Calculations on orthorhombic LiCuO2 (Cmcm, #63) with PBEsol yield a volume of the unit cell (Z = 4) of 166.9 Å³.